{"compound": "Sm2OSeF2", "space_group": "P63/m", "system": "temperature: 300", "method": "DFT (PBEsol)", "lattice thermal conductivity along the most conductive direction at 300 K from the Boltzmann transport equation with PBEsol [W m⁻¹ K⁻¹]": 5.99, "average κL at 300 K without isotope scattering (PBEsol, phonon BTE) [W m⁻¹ K⁻¹]": 3.40, "relative contribution of four-phonon processes to the scattering of heat-carrying modes at 300 K, from the Boltzmann transport equation with the PBEsol functional [%]": 4, "Λ50 (PBEsol phonon BTE, 300 K) [nm]": 26.6}
{"compound": "hexagonal AlO3Rh", "space_group": "P6_3/mmc", "system": "temperature: 300, grain: 20", "method": "DFT (PBEsol)", "lattice thermal conductivity along the most conductive direction at 300 K from the Boltzmann transport equation with PBEsol [W m⁻¹ K⁻¹]": 131.31, "lattice thermal conductivity along the least conductive direction at 300 K (BTE, PBEsol) [W m⁻¹ K⁻¹]": 39.53, "lattice thermal conductivity anisotropy κ_max/κ_min at 300 K (PBEsol, BTE)": 3.32, "average κL at 300 K without isotope scattering (PBEsol, phonon BTE) [W m⁻¹ K⁻¹]": 100.86, "PBEsol-BTE average phonon linewidth normalized by frequency at 300 K [%]": 0.4, "relative contribution of phonon coherences to the lattice thermal conductivity at 300 K (BTE, PBEsol) [%]": 0.0}